[DFT-r2SCAN] cubic Ni4AgIn (space group F-43m, no. 216): E above hull = 128 meV atom⁻¹, atomisation energy per atom = 3.93 eV/atom, D(EF) = 0.82 per eV per atom, unrenormalized Sommerfeld coefficient γ0 = 11.58 mJ/(mol K²), theoretical density = 9.66 g/cm³
[DFT-r2SCAN] tetragonal Mn3Pd4Zn (space group I4/mmm, no. 139): E above hull = 5 meV atom⁻¹, atomisation energy per atom = 4.00 eV/atom, D(EF) = 0.14 per eV per atom, unrenormalized Sommerfeld coefficient γ0 = 2.56 mJ/(mol K²), theoretical density = 9.36 g/cm³
[r2SCAN+rVV10] monoclinic Fr2Cr3Se6 (space group C2/m, no. 12): E above hull = 26 meV atom⁻¹, D(EF) = 0.32 per eV per atom, unrenormalized Sommerfeld coefficient γ0 = 8.4 mJ/(mol K²), theoretical density = 5.90 g/cm³, E_form (SOC) = -0.980 eV/atom
[DFT-r2SCAN] rhombohedral YMg2Au4Sn (space group R-3m, no. 166): E above hull = 128 meV atom⁻¹, atomisation energy per atom = 3.63 eV/atom, D(EF) = 0.34 per eV per atom, unrenormalized Sommerfeld coefficient γ0 = 6.40 mJ/(mol K²), theoretical density = 10.65 g/cm³, E_form (SOC) = -0.572 eV/atom
[r2SCAN+rVV10] Rb12KO7 (space group R-3): E above hull = 119 meV atom⁻¹, atomisation energy per atom = 2.56 eV/atom, D(EF) = 0.50 per eV per atom, unrenormalized Sommerfeld coefficient γ0 = 23.4 mJ/(mol K²), theoretical density = 3.30 g/cm³
[DFT-r2SCAN] tetragonal Nb2MoRh (space group P4/mmm, no. 123): E above hull = 44 meV atom⁻¹, atomisation energy per atom = 6.24 eV/atom, D(EF) = 0.79 per eV per atom, unrenormalized Sommerfeld coefficient γ0 = 7.44 mJ/(mol K²), theoretical density = 9.80 g/cm³
[DFT-r2SCAN] Cu2HgGeTe2S2 (space group Fmm2): E above hull = 81 meV atom⁻¹, atomisation energy per atom = 3.04 eV/atom, D(EF) = 0.02 per eV per atom, unrenormalized Sommerfeld coefficient γ0 = 0.40 mJ/(mol K²), theoretical density = 6.18 g/cm³, E_form (SOC) = -0.214 eV/atom
[DFT-r2SCAN] orthorhombic BaMg2Ag3 (space group Cmcm, no. 63): E above hull = 24 meV atom⁻¹, atomisation energy per atom = 2.56 eV/atom, D(EF) = 0.49 per eV per atom, unrenormalized Sommerfeld coefficient γ0 = 6.90 mJ/(mol K²), theoretical density = 5.62 g/cm³
[DFT-r2SCAN] hexagonal Mg (space group P63/mmc, no. 194): E above hull = 14 meV atom⁻¹, atomisation energy per atom = 1.70 eV/atom, D(EF) = 0.44 per eV per atom, unrenormalized Sommerfeld coefficient γ0 = 1.03 mJ/(mol K²), theoretical density = 1.78 g/cm³ [observed: Mg (hcp, P63/mmc): cohesive energy 1.5 eV per atom (298 K); Mg (hex, P63/mmc): Sommerfeld coefficient 1.3 mJ/(mol K²); Mg (phase not stated): density 1.74 g/cm³ (hexagonal)]
[DFT-r2SCAN] orthorhombic LaCoGa2 (space group Cmcm, no. 63): E above hull = 162 meV atom⁻¹, atomisation energy per atom = 4.04 eV/atom, D(EF) = 0.61 per eV per atom, unrenormalized Sommerfeld coefficient γ0 = 5.80 mJ/(mol K²), theoretical density = 7.48 g/cm³
[DFT-r2SCAN] tetragonal La4FeRu3As4O4 (space group P-42m, no. 111): E above hull = 29 meV atom⁻¹, atomisation energy per atom = 5.93 eV/atom, D(EF) = 0.16 per eV per atom, unrenormalized Sommerfeld coefficient γ0 = 6.1 mJ/(mol K²), theoretical density = 7.31 g/cm³
[DFT-r2SCAN] cubic VFe2Co (space group Fm-3m, no. 225): E above hull = 43 meV atom⁻¹, atomisation energy per atom = 4.81 eV/atom, D(EF) = 0.61 per eV per atom, unrenormalized Sommerfeld coefficient γ0 = 5.76 mJ/(mol K²), theoretical density = 7.62 g/cm³
[DFT-r2SCAN] tetragonal Sc2ZrNbO (space group P4/mmm, no. 123): E above hull = 92 meV atom⁻¹, atomisation energy per atom = 5.80 eV/atom, D(EF) = 0.63 per eV per atom, unrenormalized Sommerfeld coefficient γ0 = 7.40 mJ/(mol K²), theoretical density = 5.52 g/cm³
[DFT-r2SCAN] tetragonal Eu3Ta2N6 (space group I4/mmm, no. 139): E above hull = 0.0 meV atom⁻¹, atomisation energy per atom = 6.07 eV/atom, D(EF) = 0.71 per eV per atom, unrenormalized Sommerfeld coefficient γ0 = 18.4 mJ/(mol K²), theoretical density = 9.39 g/cm³, E_form (SOC) = -1.430 eV/atom
[DFT-r2SCAN] cubic NiBe (space group Pm-3m, no. 221): E above hull = 0.0 meV atom⁻¹, atomisation energy per atom = 4.69 eV/atom, D(EF) = 0.53 per eV per atom, unrenormalized Sommerfeld coefficient γ0 = 2.52 mJ/(mol K²), theoretical density = 6.48 g/cm³ [observed: density 6.25 g/cm³ (B2)]
[DFT-r2SCAN] orthorhombic BaPtCuIn5 (space group Imm2, no. 44): E above hull = 29 meV atom⁻¹, atomisation energy per atom = 3.43 eV/atom, D(EF) = 0.33 per eV per atom, unrenormalized Sommerfeld coefficient γ0 = 6.16 mJ/(mol K²), theoretical density = 8.36 g/cm³, E_form (SOC) = -0.477 eV/atom